Computed values

r2SCAN+rVV10 gives the potassium bismuth hafnium sulfide K₃Bi₃HfS₈ (#166) a cell volume V (hexagonal axes) of 1211 Å³, a number of atoms in the cell of 45 and a volume per atom of 26.92 Å³.
r2SCAN+rVV10 gives LiAg3Si2O6 (P21) a cell volume V (Z = 2) of 301.2 Å³ and a volume per atom of 12.55 Å³.
DFT (PBEsol) gives Au4SnGeSb2 (P2/m) a cell volume V of 173.0 Å³ and a number of atoms in the cell of 8.
r2SCAN meta-GGA predicts that the magnesium ruthenium oxide MgRu₂O₆ (#136) has a cell volume V (Z = 2) of 191.2 Å³ and a volume per atom of 10.62 Å³.
r2SCAN+D3(BJ) gives CdAs₂S₄ (#166) a cell volume V (hexagonal axes) of 425.0 Å³ and a number of formula units Z of 3.
SevenNet-0+D3(BJ) (machine-learned potential) gives the cadmium zinc telluride Cd₂ZnTe₃ (#119) a cell volume V (12 atoms) of 388.3 Å³ and a volume per atom of 32.36 Å³.
r2SCAN meta-GGA predicts that Zr12Sn3TcO32 (Fmm2) has a cell volume V (Z = 4) of 2198 Å³.
r2SCAN+rVV10 predicts that Rb₃Lu₃Te₂S₄ (#164) has a cell volume V of 344.2 Å³ and a number of atoms in the cell of 12.
r2SCAN+D3(BJ)-ATM+SOC gives the cesium iodide CsI₂ (#12) a cell volume V (Z = 4) of 641.1 Å³.
r2SCAN+rVV10 predicts that La4Ru (Pnma) has a cell volume V of 632.8 Å³ and a number of formula units Z of 4.
rVV10 gives SiH₃BrClF (#62) a cell volume V (Z = 4) of 489.8 Å³.
r2SCAN meta-GGA predicts that Ti₆Be₂₃ intermetallic (#225) has a cell volume V (116 atoms) of 1132 Å³.
DFT (PBEsol) predicts that the indium gallium aluminum antimonide InGa₅Al₄Sb₁₀ (#6) has a cell volume V of 588.6 Å³ and a number of atoms in the cell of 20.
GFN1-xTB (tight binding) predicts that W₇Mo intermetallic (#12) has a cell volume V of 275.8 Å³ and a number of formula units Z of 2.
SevenNet-l3i5 (machine-learned potential) predicts that lanthanum tungsten nitride (LaWN₃) (#26) has a cell volume V (10 atoms) of 132.8 Å³.
r2SCAN meta-GGA gives orthorhombic lanthanum yttriate a cell volume V (Z = 4) of 305.6 Å³ and a volume per atom of 15.28 Å³.
r2SCAN+rVV10 gives BaHS(OH) (#62) a cell volume V of 328.6 Å³ and a number of atoms in the cell of 20.
r2SCAN meta-GGA predicts that the hafnium titanium zirconium nitride HfTiZr₂N (#47) has a cell volume V (Z = 1) of 87.30 Å³ and a volume per atom of 17.46 Å³.
r2SCANh predicts that KAgSe (P4/nmm) has a cell volume V of 156.2 Å³ and a number of atoms in the cell of 6.
r2SCAN meta-GGA gives Sr₂Hg(BO₃)₂ (#12) a cell volume V of 280.9 Å³ and a number of formula units Z of 2.
SevenNet-0 (machine-learned potential) gives In₂Ga₂P₃Sb (#8) a cell volume V of 409.0 Å³ and a number of atoms in the cell of 16.
DFT (PBEsol) gives SnGeTe2 (P4/mmm) a cell volume V (4 atoms) of 114.1 Å³.
MACE-MPA-0 (machine-learned potential) gives AlVAs₂Br₂ (#119) a cell volume V (Z = 2) of 275.6 Å³.
r2SCAN meta-GGA predicts that the hafnium lead silicide Hf₆Pb₂Si (#189) has a cell volume V (9 atoms) of 193.1 Å³.